Calculated properties

1. In₂Te₂Se in Cc: r2SCAN+rVV10 unit cell volume (Z = 4) 678.8 Å³, volume per atom 33.94 Å³
2. MgZr₂N₃ in Pnma: DFT (r2SCAN) volume of the conventional unit cell (Z = 4) 277.7 Å³, volume per atom 11.57 Å³
3. bcc aluminium: DFT-PBE volume of the conventional unit cell (2 atoms) 33.93 Å³, volume per atom 16.97 Å³
4. lanthanum oxysulphate in C2/c: DFT (r2SCAN) volume of the conventional unit cell (36 atoms) 494.6 Å³
5. BaSrCa₂Bi₂O in I4mm: MS2 unit-cell volume (Z = 2) 421.2 Å³, volume per atom 30.09 Å³
6. In₄Al₂PAs₅ in P3m1: PET-OMat-S+D3(BJ) (machine-learned potential) volume of the conventional unit cell (12 atoms) 312.4 Å³
7. diamond cubic elemental silicon in Fd3̄m: DFT (r2SCAN) cell volume 161.8 Å³, number of atoms in the cell 8
8. MoSn₂S₆ in P3̄1m: vdW-DF volume of the unit cell 217.4 Å³, number of atoms in the cell 9, volume per atom 24.15 Å³
9. SbXeF₇ in P2₁/m: r2SCAN+D4 unit cell volume 354.6 Å³, number of formula units Z 2, volume per atom 19.70 Å³
10. WSeO₆ in P2₁: PET-OMat-S (machine-learned potential) cell volume 217.5 Å³, number of atoms in the cell 16, volume per atom 13.59 Å³
11. wurtzite tin monocarbide: DFT-PBE conventional cell volume (Z = 2) 65.67 Å³, volume per atom 16.42 Å³
12. Ca₅ZnO₆ in P3̄m1: rigid-ion Morse (force field) unit cell volume (12 atoms) 154.1 Å³
13. Mn4Au in I4/mmm: DFT (r2SCAN) cell volume V 154.3 Å³, number of formula units Z 2
14. MnFe3 in P4/mmm: MACE-MPA-0 (machine-learned potential) conventional cell volume 45.87 Å³, number of atoms in the cell 4
15. Mn₃Ge in R3̄m: PET-OMat-S (machine-learned potential) unit cell volume (hexagonal axes) 146.6 Å³, number of atoms in the cell 12
16. Fe5Co6In in Immm: DFT-PBEsol unit cell volume (Z = 2) 278.5 Å³, volume per atom 11.61 Å³
17. Bi4Se4Br3Cl in Cm: r2SCAN+D3(BJ) unit cell volume (24 atoms) 750.9 Å³
18. MgZn₃S₄ in P4̄3m: r2SCAN+rVV10 cell volume V 160.9 Å³, number of formula units Z 1, volume per atom 20.11 Å³
19. In2Al3As4Sb in I-4m2: hybrid DFT (HSE06) conventional cell volume 524.3 Å³, number of formula units Z 2
20. Cs₂Mg₂(NH₂)Cl₅ in Amm2: r2SCAN+rVV10 unit cell volume 537.1 Å³, number of formula units Z 2
21. cadmium silicon diphosphide chalcopyrite: DFT-PBEsol cell volume (16 atoms) 334.5 Å³
22. YSbO₃ in Pnma: DFT (r2SCAN) cell volume (20 atoms) 295.0 Å³, volume per atom 14.75 Å³
23. MoWOsTe₄ in P1̄: PET-OMAD-S (machine-learned potential) cell volume V (Z = 2) 346.5 Å³
24. Hf₂CN₄ in P3̄m1: PET-OMat-S (machine-learned potential) unit-cell volume 86.79 Å³, number of atoms in the cell 7, volume per atom 12.40 Å³